{"formula": "AlB2N3", "sg": "Cmc21", "case": "+2% (001) biaxial strain", "xc": "r²SCAN", "wavenumber of the lowest-lying optical phonon at the Brillouin zone centre (negative if imaginary) [cm⁻¹]": 220.8, "mean phonon thermal conductivity κph at a temperature of 300 K [W/m·K]": 78.55, "isotopically pure lattice thermal conductivity κ_pure at room temperature, averaged over x, y and z [W/m·K]": 81.56}
{"formula": "Sb(01-15)/Co2B(110) interface", "xc": "r²SCAN+rVV10", "W_sep [J m-2]": 3.10, "smallest cross-interface atomic separation [Å]": 2.55, "work function difference (Sb minus Co2B) [eV]": -0.63}
{"formula": "RbInP", "sg": "C2/m", "case": "(010) surface, 4.2 Å film", "xc": "MACE-MPA-0 (machine-learned potential)", "surface formation energy [J m-2]": 0.35}
{"formula": "Rb2CeCu3F12", "sg": "Cm", "xc": "r²SCAN", "convex hull distance ΔE_hull [meV atom⁻¹]": 47, "cohesive energy of the solid [eV/atom]": 4.24, "volumetric mass density [g cm⁻³]": 4.19}
{"formula": "HfTi4Mn", "sg": "C2/m", "xc": "r²SCAN", "magnetic moment [μB/atom]": 0.00}
{"formula": "CeAgSb2", "sg": "P4/nmm", "xc": "r²SCAN+rVV10", "imaginary part of the dielectric constant at a wavelength of 633 nm": 18}
{"formula": "MgAu4Zn3", "sg": "P4/mmm", "xc": "r²SCAN", "ρλ product along the least favorable axis [×10⁻¹⁶ Ω m²]": 10.2}
{"formula": "CaPtAgAl5", "sg": "Imm2", "xc": "r²SCAN", "principal component of the electric field gradient at the calcium site [×10²¹ V/m²]": 3.16, "EFG asymmetry parameter η at the Ca site": 0.09, "absolute value of the nuclear quadrupole coupling constant of calcium [MHz]": 3.12, "highest Ca NQR frequency [MHz]": 0.668, "principal component of the electric field gradient at the silver site [×10²¹ V/m²]": 2.31}